DFT results

Y₈Si₅As in I4̄, tetragonal, neutral Y vacancy defect (site 2 of 2), 28-atom supercell by LDA → average DOS within approximately ±0.4 eV of the Fermi level 0.462 states/eV per atom
SmCdGa in P6̄2m, hexagonal by r2SCAN → mean on-site force constant Φii of Sm 96 N/m, mean on-site force constant Φii of Cd 72 N/m, mean on-site force constant Φii of Ga 88 N/m
ScZr₂Sn in P4/mmm, tetragonal by r2SCAN → net spin moment 0.0 μ_B/atom
cubic Ge (110)/tetragonal BaHfN₂ (001) interface, lattice match 2 by r2SCAN+rVV10 with HSE06 band edges → valence band step from BaHfN₂ to Ge 0.456 eV, conduction band step from BaHfN₂ to Ge -1.02 eV
MgAuF₆ in R3̄, rhombohedral by r2SCAN → E_above_hull 66 meV atom⁻¹, atomisation energy per atom 3.36 eV/atom, crystal density 5.48 g/cm3, energy of formation including the spin-orbit interaction -2.080 eV/atom
Mg2SeS in P-4m2 by HSE06 → calculated bandgap 3.8 eV
Ba₂RhAuGa in P4/nmm, tetragonal by r2SCAN → worst-axis ρ0λ 105 ×10⁻¹⁶ Ω m²
(311̄) NO₂F surface in C2/c, monoclinic by r2SCAN+rVV10 → surface energy 0.1 J/m^2
Y₃TaO₇ in C222₁, orthorhombic by r2SCAN → energy separation between the two highest valence bands 0.08 eV
LaFeO3 in Imma by r2SCAN+U → electron density-of-states effective mass 18 m_e, 300 K effective density of conduction-band states NC 1.9e+21 cm^-3, energy difference from the first conduction band to the next with the same spin 0.00 eV, hole eff. mass 0.92 m_e, hole DOS effective mass 1.7 m_e, 300 K effective density of valence-band states NV 5.8e+19 cm^-3
Pt₄S₂Se₃Te₃ in Cm, monoclinic, 2D form, 1L nanosheet by HSE06+D3(BJ) (remark: doubtful: this k-mesh is coarse for a metal) → surface electron affinity 4.0 eV
KTl₃Pu₂Se₆ in C2/m, monoclinic by r2SCAN+rVV10 → me* 18.00 m_e
GdZnTl in P6₃/mmc, hexagonal by r2SCAN (remark: the magnetic order is undecided) → net spin moment 2.5 μ_B/atom
RhCo₅ in P6̄2m, hexagonal by PET-OMat-S (machine-learned potential) → single-crystal elastic constant C44 80.86 GPa, Poisson's ratio (Hill) 0.250, polycrystalline longitudinal elastic wave velocity vl 5.255 km/s, polycrystalline shear wave velocity 3.034 km/s, Debye temperature (elastic) 444.4 K
ε-Cu3Sn in Pmmn by r2SCAN → net spin moment 0.0 μ_B/atom
Pd3CuAu in C2/c by r2SCAN → Drude plasma energy ħΩ_p 4.84 eV, Fermi velocity vF (rms) 4.33 ×10⁵ m/s, product of electrical resistivity ρ and carrier mean free path λ 11.2 ×10⁻¹⁶ Ω m², lowest free-carrier plasma energy 3.85 eV, Drude plasma energy (maximum over directions) 5.42 eV, figure of merit ρλ along the optimal transport axis 7.76 ×10⁻¹⁶ Ω m²